crystal	symmetry	functional	remark	result
ThY$_7$N$_8$	P4/mmm, tetragonal	r²SCAN	-	unit cell volume (16 atoms) 240.5 Å³
ZnMgS$_2$	R3m, rhombohedral	PBEsol+D3(BJ)	-	unit cell volume (hexagonal axes) 248.9 Å³; number of formula units Z 3; volume per atom 20.74 Å³
PdCo$_9$Fe$_2$	P3m1, trigonal	EAM (force field)	-	unit cell volume (12 atoms) 138.7 Å³
GaZnCuS$_3$	I$\bar{4}$2d, tetragonal	r2SCAN+rVV10	-	unit cell volume (48 atoms) 897.1 Å³; volume per atom 18.69 Å³
TaZrC$_2$	P2/m, monoclinic	DFT-LDA	-	unit cell volume (Z = 3) 138.4 Å³; volume per atom 11.53 Å³
AlNi$_2$Er$_2$	Immm, orthorhombic	r²SCAN	-	unit cell volume 179.9 Å³; number of formula units Z 2
Al$_3$Cu$_2$Ni	P4/mmm, tetragonal	SevenNet-0 (machine-learned potential)	doubtful: it relaxed to a cell whose proportions differ from the given one's by over 8%	unit cell volume (6 atoms) 78.10 Å³
GaSnAgF$_6$	P3, trigonal	r2SCAN+rVV10	-	unit cell volume (Z = 1) 116.6 Å³
Co$_4$MnLu	F$\bar{4}$3m, cubic	r²SCAN	-	unit cell volume 324.5 Å³; number of formula units Z 4
Au$_4$Ti	I4/m, tetragonal	optPBE-vdW	-	unit cell volume 175.9 Å³; number of formula units Z 2
YMg5	P6/mmm	TM	-	unit cell volume (Z = 1) 146.0 Å³
Cs3KMn2Cl8	P-3m1	r2SCAN+U+rVV10	-	unit cell volume 471.1 Å³; number of formula units Z 1